Simulation summary

crystal  space group  functional  refractive index in the long-wavelength limit  optical permittivity ε_opt  n(589 nm)  birefringence Δn at long wavelengths  optical birefringence at 589 nm  constringence
AgTaO₃ (silver tantalate)  R3̄  r2SCAN shifted to the HSE06 gap  2.10  4.41  2.16  0.048  0.044  28